ReS6V2 (Cm, No. 8), uniaxially strained by +1.5% along [010] / PBEsol+DMFT / electronic specific heat coefficient C<sub>el</sub>/T: 10.071 mJ/(mol K²)
HoNiP (P63/mmc) / r²SCAN / formation energy relative to the convex hull: 0.0 meV per atom / DOS at E<sub>F</sub>: 0.44 per eV per atom / γ<sub>band</sub>: 3.12 mJ/(mol K²) / theoretical density: 8.54 g/cm^3
SrZrRuO<sub>6</sub> (#163) / r²SCAN / formation energy relative to the convex hull: 115 meV per atom / cohesive energy per atom: 5.77 eV/atom / DOS at E<sub>F</sub>: 0.58 per eV per atom / γ<sub>band</sub>: 12.33 mJ/(mol K²) / theoretical density: 4.79 g/cm^3
Y2Au3In5 (Cmc21) / r²SCAN / formation energy relative to the convex hull: 13 meV per atom / cohesive energy per atom: 3.66 eV/atom / DOS at E<sub>F</sub>: 0.28 per eV per atom / γ<sub>band</sub>: 6.7 mJ/(mol K²) / theoretical density: 9.85 g/cm^3 / energy of formation including the spin-orbit interaction: -0.635 eV/atom
ScTi<sub>2</sub>N<sub>3</sub> (#71) / r²SCAN / formation energy relative to the convex hull: 18 meV per atom / cohesive energy per atom: 6.63 eV/atom / DOS at E<sub>F</sub>: 0.34 per eV per atom / γ<sub>band</sub>: 4.86 mJ/(mol K²) / theoretical density: 5.05 g/cm^3
La<sub>2</sub>Ir<sub>4</sub>SnSb<sub>3</sub> (#115) / r²SCAN / formation energy relative to the convex hull: 12 meV per atom / cohesive energy per atom: 5.47 eV/atom / DOS at E<sub>F</sub>: 0.62 per eV per atom / γ<sub>band</sub>: 14.6 mJ/(mol K²) / theoretical density: 11.7 g/cm^3 / energy of formation including the spin-orbit interaction: -0.725 eV/atom
Y<sub>3</sub>NS<sub>2</sub> (#164) / r²SCAN / formation energy relative to the convex hull: 37 meV per atom / cohesive energy per atom: 5.97 eV/atom / DOS at E<sub>F</sub>: 0.34 per eV per atom / γ<sub>band</sub>: 4.80 mJ/(mol K²) / theoretical density: 5.08 g/cm^3
NiWAs<sub>2</sub> (#194) / PBEsol+DMFT / electronic specific heat coefficient C<sub>el</sub>/T: 3.216 mJ/(mol K²)
B2PN (I-42d) / PET-OMAD-S (machine-learned potential) / frequency of the lowest Γ-point optical mode (negative values denote imaginary frequencies): 381.6 1/cm / average linear thermal expansion coefficient at 300 K: 2.203 ppm/°C / linear thermal expansivity normal to the c-axis at 300 K: 2.674 ppm/°C / CTE ∥ c at 300 K: 1.261 ppm/°C / Grüneisen coefficient at a temperature of 300 K: 0.619 / Cp (300 K): 51.00 J/(mol K)
amorphous Si<sub>0.52</sub>Al<sub>0.25</sub>Zr<sub>0.23</sub>O<sub>1.875</sub> / r²SCAN+rVV10 (remark: a learned potential made the glass) / lattice vibrational entropy at 300 K: 1.85 k_B per atom / zero-point energy per atom: 92.7 meV per atom
V<sub>5</sub>WMn<sub>6</sub> (#65) / r²SCAN / formation energy relative to the convex hull: 56 meV per atom / cohesive energy per atom: 4.36 eV/atom / DOS at E<sub>F</sub>: 0.68 per eV per atom / γ<sub>band</sub>: 19.3 mJ/(mol K²) / theoretical density: 7.91 g/cm^3 / energy of formation including the spin-orbit interaction: -0.133 eV/atom
VMo (#221) / PET-OMAD-S (machine-learned potential) / average linear thermal expansion coefficient at 300 K: 6.925 ppm/°C / Grüneisen coefficient at a temperature of 300 K: 1.649 / Cp (300 K): 46.14 J/(mol K) / S(298.15 K): 54.48 J/(mol K)
Mg<sub>2</sub>NiIr<sub>5</sub>B<sub>2</sub> (#127) / r²SCAN / formation energy relative to the convex hull: 0.0 meV per atom / cohesive energy per atom: 6.04 eV/atom / DOS at E<sub>F</sub>: 0.37 per eV per atom / γ<sub>band</sub>: 8.7 mJ/(mol K²) / theoretical density: 14.33 g/cm^3 / energy of formation including the spin-orbit interaction: -0.411 eV/atom
Zr<sub>3</sub>FeN (#63) / r²SCAN / formation energy relative to the convex hull: 47 meV per atom / cohesive energy per atom: 6.15 eV/atom / DOS at E<sub>F</sub>: 0.68 per eV per atom / γ<sub>band</sub>: 8.05 mJ/(mol K²) / theoretical density: 6.96 g/cm^3
Y2Co2Zn (P4/mbm) / r²SCAN / formation energy relative to the convex hull: 138 meV per atom / cohesive energy per atom: 3.93 eV/atom / DOS at E<sub>F</sub>: 0.84 per eV per atom / γ<sub>band</sub>: 9.90 mJ/(mol K²) / theoretical density: 6.32 g/cm^3
Nd<sub>2</sub>HgO<sub>4</sub> (#12) / r²SCAN / C<sub>V</sub>,m at 50 K: 37.1 J/(mol K) / C<sub>V</sub>,m at 100 K: 77.0 J/(mol K) / C<sub>V</sub>,m at 200 K: 124.6 J/(mol K) / C<sub>V</sub>,m at 298 K: 146.3 J/(mol K) / C<sub>V</sub>,m at 600 K: 166.6 J/(mol K) / C<sub>V</sub>,m at 1000 K: 171.5 J/(mol K)
mercury chromium selenide (HgCr<sub>2</sub>Se<sub>4</sub>) (#227) / r²SCAN / formation energy relative to the convex hull: 0.0 meV per atom / cohesive energy per atom: 3.21 eV/atom / DOS at E<sub>F</sub>: 0.002 per eV per atom / γ<sub>band</sub>: 0.042 mJ/(mol K²) / theoretical density: 6.49 g/cm^3 / energy of formation including the spin-orbit interaction: -0.706 eV/atom
Hf2VCr3 (R-3m) / r²SCAN / formation energy relative to the convex hull: 55 meV per atom / cohesive energy per atom: 4.59 eV/atom / DOS at E<sub>F</sub>: 0.77 per eV per atom / γ<sub>band</sub>: 10.92 mJ/(mol K²) / theoretical density: 10.04 g/cm^3 / energy of formation including the spin-orbit interaction: 0.049 eV/atom
Rb2HgSnTe4 (I-42m, #121) / r²SCAN+rVV10 / S<sub>vib</sub> at 50 K: 96.8 J/(mol K) / S<sub>vib</sub> at 100 K: 201.6 J/(mol K) / S<sub>vib</sub> at 200 K: 328.8 J/(mol K) / S<sub>vib</sub> at 298 K: 406.4 J/(mol K) / S<sub>vib</sub> at 600 K: 544.0 J/(mol K) / S<sub>vib</sub> at 1000 K: 646.4 J/(mol K)
PdAuZn<sub>2</sub> (#225) / r²SCAN / formation energy relative to the convex hull: 9 meV per atom / cohesive energy per atom: 3.02 eV/atom / DOS at E<sub>F</sub>: 0.29 per eV per atom / γ<sub>band</sub>: 2.76 mJ/(mol K²) / theoretical density: 12.24 g/cm^3 / energy of formation including the spin-orbit interaction: -0.411 eV/atom
Ni<sub>8</sub>Si<sub>2</sub>P (#12) / r²SCAN / formation energy relative to the convex hull: 40 meV per atom / cohesive energy per atom: 4.98 eV/atom / DOS at E<sub>F</sub>: 0.37 per eV per atom / γ<sub>band</sub>: 9.6 mJ/(mol K²) / theoretical density: 7.77 g/cm^3
Ca<sub>3</sub>CuGe<sub>3</sub> (#12) / r²SCAN / formation energy relative to the convex hull: 0.0 meV per atom / cohesive energy per atom: 3.77 eV/atom / DOS at E<sub>F</sub>: 0.24 per eV per atom / γ<sub>band</sub>: 3.92 mJ/(mol K²) / theoretical density: 4.29 g/cm^3
Ce2W2N5H (Amm2) / r²SCAN / formation energy relative to the convex hull: 0.0 meV per atom / cohesive energy per atom: 6.11 eV/atom / DOS at E<sub>F</sub>: 0.62 per eV per atom / γ<sub>band</sub>: 14.5 mJ/(mol K²) / theoretical density: 9.89 g/cm^3 / energy of formation including the spin-orbit interaction: -1.088 eV/atom
ZrIrSn (#216) / r²SCAN / formation energy relative to the convex hull: 14 meV per atom / cohesive energy per atom: 6.18 eV/atom / DOS at E<sub>F</sub>: 1.59 per eV per atom / γ<sub>band</sub>: 11.25 mJ/(mol K²) / theoretical density: 10.37 g/cm^3 / energy of formation including the spin-orbit interaction: -0.816 eV/atom